| Crystal | Space group | System | Functional | Remark | Defect formation energy [eV] |
|---|---|---|---|---|---|
| Ti4PdS8 | F-43m | neutral Pd vacancy, 52-atom cell, from the pure elements | optB86b-vdW | doubtful: it includes the strain energy of another functional's geometry | 0.07 |